Within r2SCAN+rVV10 with HSE06 band edges, the monolayer MoSe₂/CuZn(110) interface (remark: this method failed a lab check: a barrier's change between two contacts, against spectra) is found to have a φ_Bn of 0.594 eV and a φ_Bp of 1.211 eV.
Within r2SCAN+rVV10, BaPdIn₃ (space group I4mm, no. 107) is found to have a V/N of 26.7 Å^3/atom.
Within PBEsol, BaFe2C2 (space group I4/mmm) (+3% biaxial strain in the (001) plane) is found to have a lowest optical phonon frequency at Γ (imaginary shown as negative) of 86.82 cm^-1.
Within r2SCAN+rVV10, Ba₃InSe₄Cl (space group I4/mcm, no. 140) (remark: without LO-TO splitting) is found to have a top zone-centre optical mode of 243 cm^-1.
rhombohedral Ni₃C(01-12)/tetragonal TeO₂(101) was studied in r2SCAN+rVV10 with HSE06 band edges (remark: this method failed a lab check: a barrier's change between two metals on one substrate), where its φ_Bn equals 2.13 eV and its φ_Bp equals 2.00 eV.
Within r2SCAN, GaN (space group P4₂/mnm, no. 136) is found to have a static relative permittivity of 9.6. Measurements on GaN (wurtzite, P63mc) find a static permittivity of 9.
Within r2SCAN, Pd₄NiCu₃ (space group P4/mmm, no. 123) is found to have a lattice parameter a of 4.156 angstrom and a cell parameter along the c axis of 6.096 angstrom.
Ho₂Fe₃Si₅ (space group P4/mnc, no. 128) was studied in r2SCAN (remark: 4f moments left out; the magnetic order is undecided), where its largest atom-resolved magnetic moment equals 0.85 μ_B, its volume magnetization μ_0M equals 0.00 T, its absolute DOS spin polarization at E_F equals 0.00 % and its energy change from FM to the most stable non-FM ordering equals -9 meV per magnetic atom.
LiHAt (space group C2/m, no. 12) was studied in r2SCAN+rVV10, where its CBM effective mass equals 0.49 m_e.
Within r2SCAN, a self-trapped hole in Sr2ScGaS5 (space group Cmc21) is found to have a polaron stabilization energy of 0.15 eV, an E_t − E_v of 0.76 eV and a distortion energy E_dist of 0.61 eV.
C₁₃H₁₃OP (space group Pc, no. 7) was studied in r2SCAN+rVV10, where its CBM effective mass equals 3.90 m_e.
Within PBEsol, ordered HgS₀.₂Se₀.₈ (space group R3m, no. 160) is found to have a bulk modulus B of 53 GPa.
Within r2SCAN, a dilute Co solute in Hf5Al3N (space group P63/mcm) (remark: it replaces Hf; with a chemical potential of -0.28 eV for the replaced atom) is found to have a solution energy relative to the elemental solute of -0.01 eV.
Within WC, a (110)-oriented surface of MgY₂ (space group P4/mmm, no. 123) (10.3 Å slab) (remark: doubtful: it includes the strain energy of another functional's geometry) is found to have a γ_surf of 1.08 J m-2.
SrCl₂·2H₂O (space group C2/c, no. 15) was studied in r2SCAN+rVV10, where its wavenumber shift per unit pressure of the highest-lying mode equals 12.6 cm-1/GPa, its Grueneisen coefficient of the highest-lying vibrational mode equals 0.11, its lowest mode Grüneisen parameter γ_i, excluding modes below 50 cm-1 equals -1.16 and its bulk modulus B equals 32 GPa.
Within r2SCAN, Y₂Mg₁₇ (space group R-3m, no. 166) is found to have an elastic stiffness constant C11 of 85.7 GPa, an elastic stiffness constant C12 of 22.8 GPa, an elastic stiffness constant C13 of 17.2 GPa, an elastic stiffness constant C33 of 85.5 GPa, an elastic stiffness constant C44 of 29.2 GPa and an elastic stiffness constant C14 of -2.3 GPa.